Calculated properties

Within r²SCAN, ZnPd6La2 in No. 164 is found to have a volume of the conventional unit cell of 170.3 Å³ and a number of formula units Z of 1. magnesium molybdate in No. 63 was studied in PBEsol+U, where its volume of the conventional unit cell equals 316.8 Å³ and its number of atoms in the cell equals 24. Within r²SCAN, Mn3NbZrSi in No. 164 is found to have a volume of the conventional unit cell of 177.0 Å³ and a number of formula units Z of 2. Within OFR2, Au3Na2KP2 in No. 166 is found to have a volume of the conventional unit cell (hexagonal axes, Z = 3) of 540.1 Å³ and a volume per atom of 22.50 Å³. Zn2HgMg2Se5 in No. 119 was studied in r2SCAN+rVV10, where its volume of the conventional unit cell (20 atoms) equals 501.6 Å³. Within r2SCAN+rVV10, NiVCl6 in R-3 is found to have a volume of the conventional unit cell (hexagonal axes, 24 atoms) of 480.0 Å³. Within GGA-PBEsol, CuZrGe in No. 129 is found to have a volume of the conventional unit cell (Z = 2) of 95.46 Å³ and a volume per atom of 15.91 Å³. lanthanum diiodide in No. 139 was studied in rev-vdW-DF2, where its volume of the conventional unit cell (Z = 2) equals 213.7 Å³ and its volume per atom equals 35.61 Å³. thallium hexachlorostannate in No. 225 was studied in optB88-vdW, where its volume of the conventional unit cell equals 1015 Å³ and its number of atoms in the cell equals 36. Al2Cu4ZrSc in No. 123 was studied in r²SCAN, where its volume of the conventional unit cell equals 117.9 Å³ and its number of atoms in the cell equals 8. Within PET-OMat-S (machine-learned potential), In4Cu in No. 229 is found to have a volume of the conventional unit cell of 252.8 Å³ and a number of formula units Z of 2. Within SOGGA, AlGa3In2P4Sb2 in No. 8 is found to have a volume of the conventional unit cell of 582.6 Å³ and a number of formula units Z of 2. Within r²SCAN, BiCsSeS in No. 8 is found to have a volume of the conventional unit cell of 781.9 Å³ and a number of formula units Z of 6. Within r2SCAN+rVV10, Ga3Tl3SiSe8 in No. 112 is found to have a volume of the conventional unit cell (30 atoms) of 807.0 Å³. Within mBEEF, ordered Ba0.5Sr0.5Mg2 in No. 216 is found to have a volume of the conventional unit cell (24 atoms) of 784.8 Å³. Cd2SnSeS3 in P1 was studied in PET-OMAD-S (machine-learned potential), where its volume of the conventional unit cell (Z = 1) equals 178.7 Å³. Pt2Ag3NiIr in No. 8 was studied in HSE (remark: doubtful), where its volume of the conventional unit cell (14 atoms) equals 219.1 Å³. Within GGA-PBEsol, Hf3O in No. 167 is found to have a volume of the conventional unit cell (hexagonal axes) of 402.4 Å³ and a number of atoms in the cell of 24. Within SevenNet-0 (machine-learned potential), GaSiO3 in No. 162 is found to have a volume of the conventional unit cell (Z = 2) of 120.3 Å³. Within r2SCAN+U, CuMnAm2O6 in P21/c is found to have a volume of the conventional unit cell (20 atoms) of 231.8 Å³. WC-type molybdenum phosphide was studied in GGA-PBEsol, where its volume of the conventional unit cell equals 28.30 Å³ and its number of atoms in the cell equals 2. Within GGA-PBEsol, Ni2PdPtGe4 in No. 6 is found to have a volume of the conventional unit cell (8 atoms) of 117.3 Å³ and a volume per atom of 14.66 Å³. titanium dioxide in No. 154 was studied in GGA-PBEsol, where its volume of the conventional unit cell (Z = 3) equals 176.7 Å³. 1T'-molybdenum ditelluride was studied in PBE+D3(BJ), where its volume of the conventional unit cell (Z = 4) equals 291.5 Å³ and its volume per atom equals 24.29 Å³. Fe2CoPd3 in P4/mmm was studied in r²SCAN, where its volume of the conventional unit cell (6 atoms) equals 80.82 Å³ and its volume per atom equals 13.47 Å³. Bi2CsCl8 in No. 65 was studied in r2SCAN+rVV10, where its volume of the conventional unit cell (Z = 2) equals 623.9 Å³ and its volume per atom equals 28.36 Å³. AuCo4Al5 in Cm was studied in EAM (force field) (remark: doubtful: it relaxed to a cell whose proportions differ from the given one's by over 8%), where its volume of the conventional unit cell equals 308.6 Å³, its number of formula units Z equals 2 and its volume per atom equals 15.43 Å³. CsTlBr3 in Fm-3m was studied in PET-OMat-S (machine-learned potential), where its volume of the conventional unit cell (Z = 8) equals 1665 Å³. CrB3 in No. 166 was studied in DFT-LDA, where its volume of the conventional unit cell (hexagonal axes, Z = 6) equals 182.4 Å³. Within r²SCAN, Al3LuO6 in No. 176 is found to have a volume of the conventional unit cell (60 atoms) of 577.2 Å³ and a volume per atom of 9.620 Å³. MnPbS2 in C2/m was studied in GGA-PBE, where its volume of the conventional unit cell equals 173.5 Å³ and its number of formula units Z equals 2. Within r²SCAN, Al2ZnAg in No. 160 is found to have a volume of the conventional unit cell (hexagonal axes, 12 atoms) of 190.1 Å³.